Computed values

Crystal, Symmetry, Theory, Result
Zn2In2O5, R3m, r2SCAN meta-GGA, "unit cell volume (hexagonal axes, 27 atoms) 348.3 Å³"
Ce2Pt4ZnAl3, P-4m2, PET-OMat-S (machine-learned potential), unit cell volume 190.0 Å³; number of formula units Z 1; volume per atom 19.00 Å³
Rb4PuO5, I4, r2SCAN+U, unit cell volume (Z = 2) 417.8 Å³
Tl2FeIrO6, R-3, r2SCAN+U, cell volume V (hexagonal axes) 353.1 Å³; number of formula units Z 3
Cu2Ag, Cmcm, DFT-LDA, unit cell volume (Z = 4) 152.9 Å³
LaRhIn2, Cmcm, SevenNet-l3i5 (machine-learned potential), conventional cell volume (Z = 4) 378.9 Å³; volume per atom 23.68 Å³
Sr2NiAl2Ga, P-6m2, OFR2, unit cell volume 147.8 Å³; number of atoms in the cell 6
RbKNa2SeS, Imm2, SevenNet-0 (machine-learned potential), volume of the unit cell (24 atoms) 707.9 Å³
NaBaLaBr6, P3, PET-MAD-S 1.6 (machine-learned potential), unit-cell volume (9 atoms) 276.0 Å³
AgInTe2, R3m, HSE06 hybrid DFT, "volume of the conventional unit cell (hexagonal axes, 12 atoms) 413.0 Å³"
MgZn7S8, P3m1, DFT-LDA, unit cell volume (16 atoms) 310.1 Å³
corundum-type In2O3, R-3c, PET-MAD-S 1.6 (machine-learned potential), "cell volume (hexagonal axes, Z = 6) 382.1 Å³"